{"formula": "PbICl (lead chloride iodide)", "sg": "Pnma, no. 62", "xc": "r2SCAN meta-GGA", "clamped-ion dielectric permittivity ε(∞)": 5.75, "min. optical phonon freq. (Γ point) [1/cm]": 22, "highest zone-centre phonon wavenumber with the longitudinal-optical (LO) correction [1/cm]": 211, "average polar-mode frequency ⟨ω⟩ [1/cm]": 36}
{"formula": "Ba(ClO2)2 (barium chlorite)", "sg": "C2/m, no. 12", "xc": "r2SCAN meta-GGA", "clamped-ion dielectric permittivity ε(∞)": 3.09}
{"formula": "PbI2", "sg": "Pnnm", "xc": "r2SCAN meta-GGA", "clamped-ion dielectric permittivity ε(∞)": 6.00, "expt.": "PbI2 (P-3m1): electronic permittivity = 6.1 (in the basal plane, infrared reflectivity)"}
{"formula": "TaRbOCl4", "sg": "P4, no. 75", "xc": "r2SCAN meta-GGA", "clamped-ion dielectric permittivity ε(∞)": 3.22}
{"formula": "PdK2S2", "sg": "Immm, no. 71", "xc": "r2SCAN meta-GGA", "clamped-ion dielectric permittivity ε(∞)": 5.21}
{"formula": "CsRb2Au3As2", "sg": "R-3m", "xc": "r2SCAN meta-GGA", "clamped-ion dielectric permittivity ε(∞)": 7.27}
{"formula": "TaRb3O4", "sg": "Cm, no. 8", "xc": "r2SCAN meta-GGA", "clamped-ion dielectric permittivity ε(∞)": 2.57}
{"formula": "LiSCN (lithium thiocyanate)", "sg": "C2/m, no. 12", "xc": "r2SCAN meta-GGA", "clamped-ion dielectric permittivity ε(∞)": 2.95, "min. optical phonon freq. (Γ point) [1/cm]": -55, "highest zone-centre phonon wavenumber with the longitudinal-optical (LO) correction [1/cm]": 2155}
{"formula": "Li2MgI4", "sg": "I-42m", "xc": "r2SCAN meta-GGA", "clamped-ion dielectric permittivity ε(∞)": 3.21}
{"formula": "ordered TlI0.25Br0.75", "sg": "Im-3m, no. 229", "xc": "r2SCAN meta-GGA", "clamped-ion dielectric permittivity ε(∞)": 5.91}